Simulation summary

compound, space group, system, method, remark, result, experiment
orthorhombic Hf₃Ru, Immm, -, GGA-PBEsol, without LO-TO splitting, highest zone-center phonon frequency 189 cm-1, -
orthorhombic Y₃O₂F₅, Pnma, 600 K, r²SCAN, -, frequency below which heat is carried in 100 nm grains (50%) 76 cm-1; frequency below which heat is carried in 100 nm grains (90%) 213 cm-1, -
monoclinic Mn₅VO₈, C2/m, -, r²SCAN+U, -, theoretical band gap 1.32 eV, -
SrH2S2, -, sheet, r²SCAN+D3(BJ), -, formation energy -1.07 eV/atom, -
monoclinic TiAs₂Te₆, C2/m, -, r²SCAN+rVV10, -, exfoliation energy 23.1 meV/Å²; exfoliation energy 104 meV/atom; layer states at Fermi level 0.39 per eV per atom; layer work function 5.15 eV; layer thickness between outermost nuclei 3.49 Å, -
cubic scandium trialuminide (110)/tetragonal Ta₂Se (001) interface, -, -, r²SCAN+rVV10, -, work of separation 0.90 J/m²; shortest distance across 2.60 Å; contact potential -0.22 eV, -
monoclinic strontium cobaltate (SrCoO₃), C2/c, -, r²SCAN+U shifted to the HSE06 gap, -, onset of direct absorption at 1 per μm 3.02 eV; theoretical onset above band gap 0.10 eV; onset of direct absorption at 10 per μm 3.27 eV; direct absorption at 589 nm 0.00 per μm; efficiency of an ideal solar cell 0.5 μm thick by direct absorption 4.4 %, -
orthorhombic CaZrO3, Pnma, +0.8% uniaxial strain along [010], LDA (VWN), -, theoretical band gap 3.95 eV, -
CsNaZn2P2, P-3m1, -, GGA-PBEsol, -, bulk modulus 42 GPa, -
tetragonal Ca₂Ni₄AlSi₃, P4̄m2, -, r²SCAN, -, states at the Fermi level per eV per atom of its element (Ca 3d) 0.45; states at the Fermi level per eV per atom of its element (Ni 3d) 0.60; states at the Fermi level per eV per atom of its element (Al 3p) 0.48; states at the Fermi level per eV per atom of its element (Si 3p) 0.49, -
triclinic As₂TeSeCl₂, P1̄, -, rVV10, doubtful: the cell and its end members may not have kept one structure, energy of mixing from AsSeCl and AsTeCl in the C2/m structure 5.296 meV/atom, -
tetragonal UPdAs₂, P4/nmm, -, HSE06, -, theoretical band gap 0.00 eV, -
tetragonal Ta₅Fe, P4/mmm, "+2.4% biaxial strain in (100), no Poisson relaxation", PET-OMat-S (machine-learned potential), -, lowest optical phonon at the zone centre (negative if imaginary) 52.64 cm⁻¹, -
rhombohedral HfP₂Se₆, R3, 600 K, r²SCAN+rVV10, -, cubic forces at classical thermal displacements percent of harmonic 24; four phonon percent of heat carrying phonons scattering 13; tunnelling percent of conductivity 7, -
NiCoMnMo4B7N7SeS7Br3Cl3, P3, -, r²SCAN+rVV10, the magnetic order is undecided, net magnetic moment 0.00 μB/atom, -
monoclinic AgBiSnTe₃, P2₁/m, -, r²SCAN+rVV10, -, electron density of states mass 1.4 m_e; effective density of conduction states at 300 K 4.2e+19 per cm³; distance to the next conduction band 0.00 eV; hole mass 0.30 m_e; hole density of states mass 1.7 m_e; effective density of valence states at 300 K 5.5e+19 per cm³, -
La3Ag2Al, P-3m1, -, r²SCAN, -, "electrons per atom (filled shells, La 5d) 2.2; band centre from the Fermi level (filled shells, La 5d) -1.76 eV; electrons per atom (filled shells, La 4f) 0.1; band centre from the Fermi level (filled shells, La 4f) -1.34 eV; electrons per atom (filled shells, Ag 4d) 9.7; band centre from the Fermi level (filled shells, Ag 4d) -5.03 eV", -
Tl2Mn2Br7, P-1, -, r²SCAN+U+rVV10 shifted to the HSE06 gap, -, theoretical onset above band gap 0.39 eV; onset of direct absorption at 10 per μm 0.95 eV; efficiency of an ideal solar cell 0.5 μm thick by direct absorption 10.0 %, -
MoO3 on HfNBr, -, -, r²SCAN+rVV10 with HSE06 band edges, "unreliable, as it has next to no gap", electron barrier from the lower sheet into the upper -2.098 eV, -
orthorhombic Pb₅Sn₃Te₈, Cmmm, -, r²SCAN, -, lattice constant a 12.95 Å; lattice constant b 12.95 Å; lattice constant c 6.477 Å, -
Sc2VO5, I-4, "Ta substituting for V (4-fold site), 1 in 5", r²SCAN+rVV10, -, net spin moment of the cell 5 μB; largest spin moment on one atom 1.013 μB, -
tetragonal AmZnSbO, P4/nmm, -, r²SCAN, -, unscreened plasma energy of free electrons 2.55 eV; least unscreened plasma energy over polarisations 0.66 eV; lowest plasmon 9.93 eV; sunlight absorbed by an opaque piece 63 %; daylight through a 10 nm film 49 %; width of hyperbolic range 0.35 eV, -
trigonal La₂Y₃ScO₉, P3m1, -, MS1, -, mean electron effective mass 1.59 m_e, -
triclinic ordered BaZnSe₁.₅S₀.₅, P1, -, r²SCAN, -, volume 34.6 Å³/atom, -
La4Bi2S9, Pnma, -, r²SCAN+rVV10, -, mean Bader charge (La) 1.92 e; mean Bader charge (Bi) 1.39 e; mean Bader charge (S) -1.16 e, -
cubic Si₅P₆H₁₄, I2₁3, -, r²SCAN, -, density 0.31 g/cm³; energy above competing phases 43 meV/atom; cohesive energy 3.10 eV/atom, -
hexagonal GdPd₂In₃, P6/mmm, -, rVV10+U, -, net magnetic moment 1.22 μB/atom, -
CdZnSe2, Pmn21, -, HSE06 with spin–orbit coupling, -, undoped conductivity over relaxation time (900 K) 6.4e-05 ×10¹⁸ per Ω m s, -
K2MgInCl6, R-3m, -, r²SCAN+rVV10, -, "electrons per atom (filled shells, K 3p) 6.0; band centre from the valence band top (filled shells, K 3p) -13.26 eV; electrons per atom (filled shells, In 5s) 1.4; band centre from the valence band top (filled shells, In 5s) -3.19 eV; electrons per atom (filled shells, In 5p) 1.1; electrons per atom (filled shells, Cl 3p) 5.7", -
CoPS, Pmn21, "+2% uniaxial strain along [100], other dimensions held", LDA, -, theoretical band gap 0.17 eV, "unstrained CoPS (pyrite-type derivative, tetragonal): band gap = 0.4 eV (298 K)"
tetragonal Fe₂PtAgNi₄, P4/mmm, -, r²SCAN, -, volume 12.4 Å³/atom, -
triclinic Mo₁₂CrSi₂₃, P1, -, r²SCAN, -, shear modulus 155 GPa; Young's modulus 376 GPa, -